Q: What does DFT (r2SCAN) give for Y2RuGa (P4/mmm, No. 123)?
A: The CIELAB lightness L* is 74, the color coordinate a* is 1, the CIE b* is -1 and the C* value in CIELAB color space is 2.

Q: What does DFT (r2SCAN) give for ScMgIr (I4mm, No. 107)?
A: The volume-normalized absorption cross section of a small nanosphere in water (400–700 nm) is 16 μm²/μm³ and the volume-normalized absorption cross section of a small nanosphere in water (700–1350 nm) is 5.2 μm²/μm³.

Task: estimate the DFT (r2SCAN) result for CaY2Au6 (P6/mmm, No. 191).
Answer: elastic modulus c11 153 GPa, elastic modulus c12 145 GPa, elastic modulus c13 51.1 GPa, elastic modulus c33 86.7 GPa and elastic modulus c44 19.4 GPa

Q: What does DFT (r2SCAN) give for ordered Mg0.5Zn0.5Al2 (Cmc2_1, No. 36)?
A: The elastic modulus c44 is 34.9 GPa, the elastic modulus c55 is 39.8 GPa and the elastic modulus c66 is 32.5 GPa.

Task: estimate the DFT (PBEsol) result for ordered Ca4Mg2.5Zn0.5 (Cmmm, No. 65) (under 2 GPa pressure).
Answer: volume 28.9 Å³ per atom

Task: estimate the r²SCAN+SOC result for Ta2NiRuSn2 (I-42d).
Answer: r2SCAN band gap with spin-orbit coupling 0.42 eV

Q: What does DFT (r2SCAN) give for YbBO3 (R-3c)?
A: The magnitude of the O quadrupole coupling constant is 3.30 MHz and the highest-frequency O NQR line is 0.876 MHz.

Task: estimate the DFT (r2SCAN) result for BaRhPt (Imma).
Answer: Ba 5p orbital occupancy per atom 5.9, barium 5p band centre (filled states only, Fermi level at zero) -13.07 eV, Rh 4d orbital occupancy per atom 8.6, rhodium 4d band centre (filled states only, Fermi level at zero) -1.60 eV, Pt 5d orbital occupancy per atom 9.1 and platinum 5d band centre (filled states only, Fermi level at zero) -2.91 eV

Task: estimate the DD-r²SCANH result for C4H9NO2Se (P-1) (-1% uniaxial strain along [010]).
Answer: calculated E_gap 6.83 eV

Q: What does DFT (r2SCAN) give for TaV4W (F-43m)?
A: The λep is 0.11, the proportion of the total e-ph coupling strength λ carried by the three lowest-lying branches is 19 %, the superconducting Tc is 0.00 K, the anisotropic superconducting transition temperature is 0.00 K, the Sommerfeld constant γ including the electron-phonon factor (1 + λ) is 3.3 mJ/(K² mol of formula units) and the Fermi-level density of states g(EF) summed over spin is 0.21 per eV per atom.

Task: estimate the DFT (PBEsol) result for TaIr2 (Cmcm, No. 63).
Answer: lowest zone-centre optic mode frequency (negative when imaginary) 112.0 1/cm, λ 0.512 and average distance an electron travels between collisions at 300 K 3.988 nm

Q: What does r²SCAN+rVV10 give for Ba2Rh3PdBi4 (P-4m2, No. 115)?
A: The plasma energy is 3.69 eV, the Fermi velocity vF (rms) is 4.43 ×10⁵ m/s, the bulk resistivity × electron mean free path is 17.2 ×10⁻¹⁶ Ω m², the smallest principal plasma frequency is 2.25 eV, the ωp,max is 4.23 eV and the resistivity scaling figure of merit ρλ for the best axis is 13.2 ×10⁻¹⁶ Ω m².

Task: estimate the HSE06+SOC result for the Ga0.375Al0.625P–Al0.875Ga0.125As0.0625P0.9375 heterointerface (substrate: GaAs0.3125P0.6875(001)).
Answer: CBO (second layer − the first layer) -0.112 eV, VBO (first layer − the second layer) 0.121 eV, calculated bandgap of the first layer 2.144 eV and calculated bandgap of the second layer 2.153 eV

Q: What does r²SCAN+rVV10 give for Cs3PaU2As6 (C2/m, No. 12)?
A: The convex hull distance ΔE_hull is 42 meV per atom, the cohesion energy is 4.17 eV atom⁻¹, the density ρ is 6.59 g/cm^3 and the formation energy per atom including spin-orbit coupling is -0.896 eV atom⁻¹.

Q: What does DFT (r2SCAN) give for Ti9Co8Sn3C6(001) (P4/mmm, No. 123)?
A: The surface energy per unit area is 2.22 J m-2.

Q: What does r²SCAN+U give for Ca2AlTiO5 (Cc, No. 9)?
A: The convex hull distance ΔE_hull is 13 meV per atom and the density ρ is 3.50 g/cm^3.